DFT results

Task: estimate the optB88-vdW result for Cr1 Cu3 Se2 Te2 in Cmm2 (remark: doubtful: it includes the strain energy of another functional's geometry).
Answer: energy of mixing from CrCu3Se4 and CrCu3Te4 in the P-43m structure -0.112 meV/atom